Simulation summary

Calculations on FrK(ClO<sub>4</sub>)<sub>2</sub> in R-3m, no. 166 with r2SCAN meta-GGA yield a cell volume (hexagonal axes) of 638.3 Å³, a number of formula units Z of 3 and a volume per atom of 17.73 Å³.
With HSEsol, we obtain for rock salt PbSe a cell volume of 226.6 Å³ and a number of atoms in the cell of 8.
With HSE06 hybrid DFT, we obtain for In<sub>4</sub>SnPb<sub>3</sub> in C222, no. 21 a cell volume of 457.3 Å³ and a number of atoms in the cell of 16.
Calculations on Au<sub>3</sub>ZnAl<sub>2</sub> in P4/mmm, no. 123 with DFT (PBEsol) yield a cell volume of 94.56 Å³ and a number of formula units Z of 1.